According to HSE, the (210) surface of schafarzikite-type MnSb2O4 (terminated by 2 O (out of SbO2), with Sb (out of SbO2), Sb (out of SbO), O, O (out of SbO) and 2 Mn beneath, from the bulk band edges) has a conduction band minimum below the vacuum level of 3.55 eV.
According to r²SCAN with spin–orbit coupling, holes in the valence band of SrY2F8 [#12] (remark: The holes are so heavy that they may hop rather than move in bands, which the calculation assumes) has a S (600 K, doping 1e+18 cm⁻³) of 816 uV/K, a S (600 K, doping 1e+19 cm⁻³) of 617 uV/K, a S (600 K, doping 1e+20 cm⁻³) of 419 uV/K and a S (600 K, doping 1e+21 cm⁻³) of 222 uV/K.
According to HSE, CoBO3 [#167] (temperature: 300) has a κph at 300 K along the most thermally conductive direction, from the BTE at the HSE06 level of 73.51 W/m·K, a mean phonon thermal conductivity κph at 300 K for isotopically pure material (Boltzmann transport, HSE06) of 71.73 W/m·K, a fractional four-phonon scattering rate Γ4/Γ_tot of heat-carrying phonons at 300 K from the HSE06 Boltzmann transport equation (BTE) of 2.0 %, a mean free path above which phonons carry half of the heat at 300 K (Boltzmann transport, HSE06) of 130.8 nm, a lattice contribution to the a-axis thermal conductivity at 300 K (HSE06 + BTE) of 73.51 W/m·K and a bb component of the lattice thermal conductivity tensor at 300 K (BTE with HSE06 force constants) of 73.51 W/m·K.
At the r²SCAN level, α-OsP4 [P21/c] (at 300 K) shows a lattice thermal conductivity of 21 W/m·K, a κ_lat without phonon-isotope scattering of 21 W/m·K, a lattice thermal conductivity κL for 100 nm grains of 8.8 W/m·K, a lattice thermal diffusivity of 9.7 mm²/s, an isochoric heat capacity Cv of 2.15 MJ/(m³ K) and a heat-capacity-weighted anharmonic phonon linewidth as a percentage of frequency of 0.52.
According to Eliashberg theory (on r²SCAN's linear response, with PBEsol's spin-orbit correction), LuZrHgIn5 [#123] (spin-orbit: if heavy) has a Tc from the isotropic Eliashberg equations using r2SCAN with any SOC correction applied of 1.0 K, an anisotropic Eliashberg Tc (r2SCAN, with any spin-orbit correction) of 1.0 K, a λep (r2SCAN, with any SOC correction) of 0.53, an α²F-weighted log-average phonon energy from r2SCAN, including any correction for SOC of 9.8 meV, a Sommerfeld coefficient γ (r2SCAN, SOC-corrected where applicable) of 12.60 mJ/(mol K²) and a clean-limit λL (r2SCAN, SOC-corrected where applicable) of 48 nm.
According to r²SCAN, Ru2CrGe [#225] has an E_f of -0.30 eV/atom.
At the r²SCAN+D4 level, WS [#176] shows an E_f of -0.37 eV/atom.
At the HSE level, NaEuHgSb [#216] shows a computed energy gap of 0.76 eV.
According to r²SCAN, Fe4Pt [I4/m] has a reflectance at 450 nm of 51 %, a reflectance at 550 nm of 58 %, a reflectance at 633 nm of 62 % and a reflectance at 650 nm of 62 %.
According to r²SCAN, Y3Rh5Ga2 [#127] has a compression modulus of 135 GPa.
According to r²SCAN with HSE06 band edges, Eu on Sr's site in alpha-NaFeO2-type SrHfN2 [R-3m] has a zero-phonon transition energy for hole capture by the q = 0 defect of 0.89 eV, a Franck-Condon shift dFC for capture of a hole by a center of charge 0 of 0.31 eV, a ⟨ħω⟩ (h⁺ capture, initial q = 0) of 36 meV, a lower bound on the HR factor for hole capture at charge 0 of 8.6, a classical barrier for nonradiative hole capture in charge state 0 of 0.28 eV and a peak photon energy emitted if hole capture by the 0 charge state is radiative of 0.58 eV.
According to r²SCAN, Hf3Ti4Sn2 [#12] has a magnetization M of 0.00 μ_B/atom.
At the r²SCAN level, NbIrZn2 [#216] shows a modulus of rigidity of 34.4 GPa, a modulus of elasticity in tension of 97.6 GPa, a Poisson's ratio σ of 0.42, a crystallographic density Dx of 11.7 g/cm3, a B of 197 GPa and a universal elastic anisotropy index of 26.
According to r²SCAN shifted to the HSE06 gap, KReO4 [#88] has a direct absorption onset at α = 1 μm⁻¹ of 5.83 eV, a computed offset of the absorption onset above the band gap of 0.16 eV, a direct absorption onset at α = 10 μm⁻¹ of 5.91 eV, a direct absorption coefficient at 589 nm of 0.00 per μm and an ideal solar cell efficiency for a 0.5 μm thick absorber with direct absorption only of 0.0 %.
According to r²SCAN with spin–orbit coupling, negative charge carriers (e⁻) in clinocervantite (SbO2) has a S (300 K, doping 1e+18 cm⁻³) of -539 uV/K, a S (300 K, doping 1e+19 cm⁻³) of -341 uV/K, a S (300 K, doping 1e+20 cm⁻³) of -152 uV/K and a S (300 K, doping 1e+21 cm⁻³) of -33 uV/K.
According to r²SCAN+rVV10, Ba2Bi4Sb [I4/mmm] has an ε2 at 0.5 eV excluding the intraband (Drude) term of 107, an ε2 at 0.75 eV excluding the intraband (Drude) term of 50, an ε2 at 1 eV excluding the intraband (Drude) term of 29, an ε2 at 1.25 eV excluding the intraband (Drude) term of 22, an ε2 at 1.5 eV excluding the intraband (Drude) term of 15 and an ε2 at 2 eV excluding the intraband (Drude) term of 6.4.
At the r²SCAN+U level, FeAl2TeO8 [#65] shows a Fe spin moment magnitude (with SOC) of 1.76 μB.
According to GGA-PBEsol, the (110) surface of NaCl-type PuTe (8.7 Å film) has a mean NN distance of 3.065 Å, a film thickness (nucleus to nucleus) of 6.957 Å and a closest atom–atom distance of 3.031 Å.
According to GGA-PBEsol, HfScCu2Si2 [P21/m] (+2.4% biaxial strain in the (100) plane, other dimensions held) has an electronic density of states near the Fermi level (within about 0.4 eV) of 0.456 states/eV per atom, an E(ε) − E(0) of 17.97 meV/atom and a direction-averaged in-plane stress σip (positive for tension) of 7.597 GPa.
According to r²SCAN+rVV10, Fe(H2PO2)3 [#148] has a Curie–Weiss θ of -15 K.
At the PBEsol+DMFT level, CrPt6Sn [#123] shows a max. long-lived d moment (PM state) of 3.460 μB and a maximum equal-time d-shell moment of 3.715 μB.
At the r²SCAN+rVV10 level, the PtTe2/PtS2 vdW heterojunction shows an Eb of 14.8 meV Å⁻², an interlayer spacing of 3.54 Å and an interfacial dipole of -0.197 eV.
At the an independent-particle absorption spectrum (r²SCAN, shifted to G0W0's gap) level, Dy2S3 [#62] (gap: G0W0, wavelength: 589, thickness: 500) (remark: 4f levels left out) shows a computed offset of the absorption edge above Eg of 0.55 eV, a real refractive index (589 nm) of 2.73 and a 589 nm birefringence of 0.054.
At the r²SCAN shifted to the HSE06 gap level, CaMoN2 [P63/mmc] shows a computed offset of the absorption onset above the band gap of 1.27 eV, a direct absorption onset at α = 10 μm⁻¹ of 2.22 eV, a direct absorption coefficient at 589 nm of 5.4 per μm and an ideal solar cell efficiency for a 0.5 μm thick absorber with direct absorption only of 3.7 %.